monazite-type BiPO4 (space group P21/c), N on the O site, 4e site, x = 0.35, y = 0.6, z = 0.04, in the growth limit that most favours the defect; r2SCAN with HSE06 band edges; energy of defect formation with the Fermi level at the gap centre: 1.66 eV
Li2PdO2 (space group Immm), Tm on the Pd site, in the growth limit that most favours this defect; r2SCAN with HSE06 band edges (remark: further charges may be stable); energy of defect formation with the Fermi level at the gap centre: 2.14 eV
C17H17ClN2O3 (space group P-1), O vacancy, site 2i at 0.36 0.1 0.65, in equilibrium with the phases into which the crystal would decompose; r2SCAN+rVV10 with HSE06 band edges (remark: Its formation energy is below zero at every Fermi level, so either the crystal takes up this defect in bulk, or a competing phase that would limit it isn't listed); energy of defect formation with the Fermi level at the gap centre: -0.43 eV
PtS (space group P42/m), S self-interstitial, in the growth limit that most favours this defect; r2SCAN with HSE06 band edges; energy of defect formation with the Fermi level at the gap centre: 3.85 eV
CdZn4Te4Se (space group Imm2), Te antisite on the Se site, in the growth limit that most favours this defect; r2SCAN+rVV10 with HSE06 band edges; energy of defect formation with the Fermi level at the gap centre: -0.03 eV
Cu2MgSnTe4 (space group I-4), Cu antisite on the Mg site, in the growth limit that most favours this defect; r2SCAN+rVV10 with HSE06 band edges; energy of defect formation with the Fermi level at the gap centre: 0.00 eV
1T-PtS2 (space group P-3m1), vacancy on the Pt sublattice, in the growth limit that most favours this defect; r2SCAN+rVV10 with HSE06 band edges; energy of defect formation with the Fermi level at the gap centre: 2.92 eV
CsSm(CO3)2 (space group C2/c), Sm self-interstitial, in the growth limit that most favours this defect; r2SCAN with HSE06 band edges (remark: further charges may be stable); energy of defect formation with the Fermi level at the gap centre: 4.96 eV
InAsSe3 (space group C2/m), Sn on the As site, in the growth limit that most favours this defect; r2SCAN+rVV10 with HSE06 band edges (remark: further charges may be stable); energy of defect formation with the Fermi level at the gap centre: 0.51 eV
K2TiO3 (space group Cmcm), O vacancy, site 8e at 0.37 0 0, in the growth that favours it most; r2SCAN with HSE06 band edges (remark: further charges may be stable); energy of defect formation with the Fermi level at the gap centre: -0.29 eV
Y2Hf2O5Se2 (space group I4/mmm), Zr on Y's site, in the growth that favours it most; r2SCAN with HSE06 band edges; energy of defect formation with the Fermi level at the gap centre: 0.86 eV
alpha-cristobalite GeO2 (space group P41212), F on the O site, in the growth limit that most favours this defect; r2SCAN with HSE06 band edges; energy of defect formation with the Fermi level at the gap centre: 0.33 eV
calcium ferrite-type SrSc2O4, N on the O site, Wyckoff position 4c at (0.29, 0.25, 0.84), growth conditions giving the defect its lowest formation energy; r2SCAN with HSE06 band edges; energy of defect formation with the Fermi level at the gap centre: 1.61 eV
MgZnSe2 (space group Pmc21), Al on Zn's site, in the growth that favours it most; r2SCAN+rVV10 with HSE06 band edges; energy of defect formation with the Fermi level at the gap centre: -0.36 eV
SrLaGaO4 (space group I4mm), Ga antisite on the La site, in the growth limit that most favours this defect; r2SCAN with HSE06 band edges; energy of defect formation with the Fermi level at the gap centre: 2.22 eV
ZnInAsTe (space group R3m), Te antisite on the As site, in the growth limit that most favours this defect; r2SCAN+rVV10 with HSE06 band edges; energy of defect formation with the Fermi level at the gap centre: 0.09 eV
NaY(PO4)F (space group C2/m), O vacancy, site 4i at 0.24 0 0.99, in the growth that favours it most; r2SCAN with HSE06 band edges; energy of defect formation with the Fermi level at the gap centre: 1.09 eV
LiGeBO4 (space group I-4), Si on B's site, in the growth that favours it most; r2SCAN with HSE06 band edges; energy of defect formation with the Fermi level at the gap centre: 0.48 eV
Bi2Se3 (space group C2/m), Br on the Se site, most favourable growth environment for this defect, position 4i, (x, y, z) = (0.43, 0, 0.14); r2SCAN+rVV10 with HSE06 band edges; energy of defect formation with the Fermi level at the gap centre: 0.27 eV
AgZn2AlSe4 (space group I-42m), Zn antisite on the Al site, in the growth limit that most favours this defect; r2SCAN with HSE06 band edges; energy of defect formation with the Fermi level at the gap centre: 0.19 eV
BaInGaF6 (space group P3m1), Er on the In site, in the growth limit that most favours this defect; r2SCAN with HSE06 band edges (remark: further charges may be stable); energy of defect formation with the Fermi level at the gap centre: 3.22 eV
RbBiCr4O14 (space group P21/c), vacancy on the Rb sublattice, at the chemical potentials of the host's decomposition phases; r2SCAN with HSE06 band edges (remark: further charges may be stable); energy of defect formation with the Fermi level at the gap centre: 0.85 eV
KBaYSi2O7 (space group P21/c), Mg on Y's site, in the growth that favours it most; r2SCAN with HSE06 band edges (remark: further charges may be stable); energy of defect formation with the Fermi level at the gap centre: 0.03 eV
chalcopyrite AgInS2 (space group I-42d), Fe on the In site, in the growth limit that most favours this defect; r2SCAN with HSE06 band edges; energy of defect formation with the Fermi level at the gap centre: 0.32 eV